| Crystal | Space group | Case | Method | Result |
|---|---|---|---|---|
| ZrTaSi | #46 | - | vdW-DF2 | density of states within about 0.2 eV of the Fermi level 0.584 states/eV per atom |
| LiPdGa2 | Fm-3m | on the lattice of LiPdAl2 | DFT-PBEsol | density of states within about 0.2 eV of the Fermi level 0.214 states/eV per atom; mean Fermi velocity 10.95 10⁵ m/s |